compound	symmetry	case	method	remark	result
Sc₄CO₃	Pm3̄m	-	r2SCAN	-	E_f -2.69 eV atom⁻¹
Ca₃BiAs	Pmmn	electron transport	r²SCAN + spin-orbit coupling	The undoped crystal's own electrons and holes change the coefficient by 10 μV/K or more up to 10¹⁹ per cm³ at 900 K, and the second set's often at heavier doping and lower temperature too. Those values hang on the gap, and on giving electrons and holes the same relaxation time. r2SCAN usually makes a gap too narrow. HSE06 gives these bands a gap of 0.90 eV	thermoelectric power (TEP) at 900 K with doping of 1e+18 per cubic centimetre -298 μV/K; thermoelectric power (TEP) at 900 K with doping of 1e+19 per cubic centimetre -491 μV/K; thermoelectric power (TEP) at 900 K with doping of 1e+20 per cubic centimetre -320 μV/K; thermoelectric power (TEP) at 900 K with doping of 1e+21 per cubic centimetre -137 μV/K